First-principles data

Formula  Space group  Case  Theory  Longitudinal modulus M passed to AMSET [GPa]
CuLaTeS  P2<sub>1</sub>/c, monoclinic  -  strained cells' stresses (r2SCAN+rVV10)  119
SrTl<sub>4</sub>Te<sub>3</sub>  I4/mcm, tetragonal  temperature: 600, bands: hse06, carriers: holes, doping: 19  strained cells' stresses (r2SCAN)  45